Simulation summary

Q: What does r2SCAN give for La2IrAu3Ga4 (space group P-4m2)?
A: The electric field gradient (EFG) V_zz at lanthanum nuclei is 3.58 ×10²¹ V/m², the η_Q(La) is 0.74, the magnitude of C_Q(La) is 17.8 MHz and the La NQR frequency ν_NQR (highest line) is 3.60 MHz.

Task: estimate the r2SCAN+rVV10 result for PdIn3Sn4 (space group I4/mmm).
Answer: volume 24 Å³/atom

Q: What does r2SCAN give for Au1 Ga2 Mg8 (space group Immm, orthorhombic)?
A: The PDOS(E_F) of gold 5d orbitals per eV per atom of Au is 0.046, the PDOS(E_F) of gallium 4s orbitals per eV per atom of Ga is 0.048 and the PDOS(E_F) of gallium 4p orbitals per eV per atom of Ga is 0.46.

Task: estimate the HSE06 result for Ge1 Mn1 Sr1 (100) (space group P4/nmm, tetragonal) (7.9 Å thick).
Answer: near-Fermi-level density of states (DOS, window half-width ≈ 0.2 eV) 0.225 states/eV per atom, spin polarization near the Fermi level 44.23 % and largest on-site spin moment 3.501 Bohr magnetons

Task: estimate the r2SCAN result for Mo3 Ta1 Zr2 (space group P2/m, monoclinic).
Answer: formation energy 0.1 eV/atom

Q: What does r2SCAN give for C3 N1 Ti4 (space group R-3m, rhombohedral)?
A: The λ_e-ph is 0.25, the Σλ_ν/λ for the three lowest phonon branches (ν = 1–3) is 18 %, the superconducting critical temperature T_c is 0.00 K, the T_c (anisotropic) is 0.00 K, the renormalized Sommerfeld coefficient γ_0(1 + λ_ep) is 3.9 mJ/(K² mol of formula units) and the N(E_F) for both spins is 0.16 per eV per atom.

Task: estimate the r2SCAN+rVV10 result for ordered Hg0.25Cd0.75Te (space group I-42m, tetragonal).
Answer: mercury phonon band centre 59 cm-1, cadmium phonon band centre 94 cm-1 and tellurium phonon band centre 108 cm-1

Q: What does r2SCAN give for AcScPuO6 (space group P-31c)?
A: The energy above the ground-state hull is 41 meV per atom, the crystal binding energy relative to isolated atoms is 6.41 eV/atom, the mass per unit volume is 7.22 g/cm^3 and the formation energy with SOC is -3.357 eV/atom.

Q: What does r2SCAN give for terbium dihydride (space group Fm-3m, cubic)?
A: The shear modulus G is 56.9 GPa, the tensile modulus is 140 GPa, the ν is 0.23, the mass per unit volume is 7.49 g/cm^3, the bulk modulus B is 86.9 GPa and the universal elastic anisotropy index is 0.56.
Measurements on it find a density of 7.4 g/cm³ (fluorite).

Task: estimate the r2SCAN+rVV10 with HSE06 band edges result for I41/amd YPO4(110) on R-3 CaPtF6(01-12).
Answer: ΔE_v (YPO4 relative to CaPtF6) 0.08 eV and ΔE_c (YPO4 relative to CaPtF6) 3.30 eV

Q: What does mBEEF give for Al5 Co1 Ti1 (space group P4/mmm, tetragonal)?
A: The near-Fermi-level density of states (DOS, window half-width ≈ 0.2 eV) is 0.352 states/eV per atom.

Task: estimate the r2SCAN result for calcium peroxide (space group C2/c, monoclinic).
Answer: electric field gradient (EFG) V_zz at calcium nuclei 0.92 ×10²¹ V/m², η_Q(Ca) 0.51, magnitude of C_Q(Ca) 0.910 MHz, Ca NQR frequency ν_NQR (highest line) 0.190 MHz, electric field gradient (EFG) V_zz at oxygen nuclei 29.5 ×10²¹ V/m² and η_Q(O) 0.08